Simulation summary

Crystal; Symmetry; Case; Method; Isomer shift at Ir nuclei with respect to a metallic Ir absorber [mm/s]
Al₂Ir₂Co₂MnZr; P4̄m2, No. 115; 193Ir Mössbauer spectrum; DFT-r2SCAN; 0.88
calcium iridium silicide (CaIr₃Si₇); R3̄c, No. 167; 193Ir Mössbauer spectrum; DFT-r2SCAN; 0.49
NiIrCu₁₄ intermetallic; Amm2, No. 38; 193Ir Mössbauer spectrum; DFT-r2SCAN; 0.39
calcium iridium palladium silicide (Ca₂IrPd₃Si₄); P4̄m2, No. 115; 193Ir Mössbauer spectrum; DFT-r2SCAN; 0.16
IrCu₅ intermetallic; C2/m, No. 12; 193Ir Mössbauer spectrum; DFT-r2SCAN; 0.39
TiFeIr₄Zn₂ intermetallic; P4/mmm, No. 123; 193Ir Mössbauer spectrum; DFT-r2SCAN; -0.31
Ce2Ir3Cu; R-3m; 193Ir Mössbauer spectrum; DFT-r2SCAN; 1.12
ScIrGa₃ intermetallic; Pm3̄m, No. 221; 193Ir Mössbauer spectrum; DFT-r2SCAN; -0.27
CaLa₂YIr intermetallic; P4/mmm, No. 123; 193Ir Mössbauer spectrum; DFT-r2SCAN; 3.87
Sc₄FeIr intermetallic; C2/c, No. 15; 193Ir Mössbauer spectrum; DFT-r2SCAN; 2.60
SnIrRhLaP; P4/nmm, No. 129; 193Ir Mössbauer spectrum; DFT-r2SCAN; -0.78
cesium rhodium iridium antimonide (CsRhIrSb₂); I4̄m2, No. 119; 193Ir Mössbauer spectrum; r2SCAN+rVV10; -0.65
La₄CoIr intermetallic; Cmmm, No. 65; 193Ir Mössbauer spectrum; DFT-r2SCAN; 3.76
zirconium iridium germanide (ZrIrGe₂); Immm, No. 71; 193Ir Mössbauer spectrum; DFT-r2SCAN; 0.17
Sr₂IrZn₃Sn₄ intermetallic; P4̄m2, No. 115; 193Ir Mössbauer spectrum; DFT-r2SCAN; -0.69
ZrVIr intermetallic; Imma, No. 74; 193Ir Mössbauer spectrum; DFT-r2SCAN; 1.77
calcium lanthanum iridium germanide (CaLaIrGe₂); C2/m, No. 12; 193Ir Mössbauer spectrum; DFT-r2SCAN; 0.73
TaRuRhIr intermetallic; Pmmm, No. 47; 193Ir Mössbauer spectrum; DFT-r2SCAN; 1.07
lanthanum iridium iodide (LaIrI); P3̄m1, No. 164; 193Ir Mössbauer spectrum; r2SCAN+rVV10; 2.25
Ta₆Rh₅Ir intermetallic; Immm, No. 71; 193Ir Mössbauer spectrum; DFT-r2SCAN; 1.24
Y2MgIrO6; R3; 193Ir Mössbauer spectrum; DFT-r2SCAN; -1.07
Zr₄Ir₂In₅ intermetallic; P2/m, No. 10; 193Ir Mössbauer spectrum; DFT-r2SCAN; 1.54
lanthanum ruthenium iridium germanide (La₂Ru₃IrGe₄); P4̄m2, No. 115; 193Ir Mössbauer spectrum; DFT-r2SCAN; -0.45
cesium potassium iridium oxide (Cs₃K₂IrO₆); C2/m, No. 12; 193Ir Mössbauer spectrum; DFT-r2SCAN; 1.38